## InTe (indium telluride) in Fm$\bar{3}$m, -1.2% uniaxial strain parallel to [111]
PET-OMAD-S (machine-learned potential) results
strain energy: 0.468 meV atom⁻¹
uniaxial tensile stress (negative in compression): -0.429 GPa

## ordered MgSe$_{0.4}$Te$_{0.6}$ in I$\bar{4}$m2, +0.8% uniaxial strain parallel to [001]
TM results
strain energy: 0.105 meV atom⁻¹
uniaxial tensile stress (negative in compression): 0.145 GPa

## cubic BAs in F$\bar{4}$3m, -2% uniaxial strain parallel to [001]
GFN1-xTB (tight binding) results
strain energy: 4.018 meV atom⁻¹
uniaxial tensile stress (negative in compression): -4.878 GPa

## In4BAs3Sb2 in R3m, +1.5% biaxial strain in the (11-20) plane
BEEF-vdW results
strain energy: 3.546 meV atom⁻¹
mean in-plane stress σ$_∥$ (positive = tensile): 1.316 GPa

## Sr2ZrPt3Sb4 in P-4m2, +2.4% biaxial strain in the (001) plane
TM results
remark: doubtful
strain energy: 7.827 meV atom⁻¹

## chalcopyrite ZnGeP$_2$ in I$\bar{4}$2d, (110) in-plane biaxial strain of -1%
DFT-LDA results
strain energy: 2.320 meV atom⁻¹
mean in-plane stress σ$_∥$ (positive = tensile): -1.965 GPa

## beta-Mg$_2$Si, -1% uniaxial strain parallel to [111]
r²SCAN results
strain energy: 0.800 meV atom⁻¹
uniaxial tensile stress (negative in compression): -1.223 GPa

## Ta$_2$Co$_2$Al intermetallic in P4/mbm, (001) in-plane biaxial strain of +1.5%
DFT-LDA results
remark: doubtful
strain energy: 5.112 meV atom⁻¹

## 8H-ZnS in P6$_3$mc, (11$\bar{2}$0) in-plane biaxial strain of +1.6%
vdW-DF-C09 results
strain energy: 4.460 meV atom⁻¹
mean in-plane stress σ$_∥$ (positive = tensile): 2.186 GPa

## LiRuF6 in P312, +1.2% biaxial strain in the (0001) plane
SevenNet-l3i5+D3(BJ) (machine-learned potential) results
strain energy: 0.619 meV atom⁻¹
mean in-plane stress σ$_∥$ (positive = tensile): 0.663 GPa

## La4FeCuCo2Ge8 in Cm, -3% biaxial strain in the (001) plane
PET-OMAD-S (machine-learned potential) results
strain energy: 13.91 meV atom⁻¹
mean in-plane stress σ$_∥$ (positive = tensile): -4.029 GPa

## In$_4$GaAlAs$_6$ (indium gallium aluminum arsenide) in Cm, (001) in-plane biaxial strain of -0.8%
PET-MAD-S 1.6+D3(BJ) (machine-learned potential) results
strain energy: 1.235 meV atom⁻¹
mean in-plane stress σ$_∥$ (positive = tensile): -0.969 GPa

## Cu$_4$Ni$_2$Sn$_3$Sb$_3$ (copper nickel tin antimonide) in R32, (11$\bar{2}$0) in-plane biaxial strain of +2%
HISS results
remark: doubtful
strain energy: 5.177 meV atom⁻¹

## Ca$_2$Ga$_2$O$_5$ (calcium gallium oxide) in Ima2, (001) in-plane biaxial strain of +1%
PET-OMat-S (machine-learned potential) results
strain energy: 1.878 meV atom⁻¹
mean in-plane stress σ$_∥$ (positive = tensile): 2.417 GPa

## CoNi$_5$ intermetallic in P4/mmm, -1.6% uniaxial strain parallel to [110]
HSE03 results
remark: doubtful: this method may have relaxed the cell to another structure than the given one
strain energy: 0.959 meV atom⁻¹
uniaxial tensile stress (negative in compression): -1.557 GPa

## Sc$_2$YAl$_2$N$_5$ (scandium yttrium aluminum nitride) in R3m, (0001) in-plane biaxial strain of +3%
GGA-PBEsol results
strain energy: 27.60 meV atom⁻¹
mean in-plane stress σ$_∥$ (positive = tensile): 13.18 GPa